First-principles data

Compound	Space group	System	Method	Remark	max. power factor/τ (T = 300 K) [×10¹⁰ W/(m K² s)]	max. power factor/τ (T = 600 K) [×10¹⁰ W/(m K² s)]	max. power factor/τ (T = 900 K) [×10¹⁰ W/(m K² s)]
LiMoS$_2$	P-1	p-type carriers	r²SCAN with spin–orbit coupling	The undoped crystal's own electrons and holes change the coefficient by 10 μV/K or more up to 10¹⁹ per cm³ at 900 K, and the second set's often at heavier doping and lower temperature too. Those values hang on the gap, and on giving electrons and holes the same relaxation time. r2SCAN usually makes a gap too narrow. HSE06 gives these bands a gap of 1.59 eV	13	19	23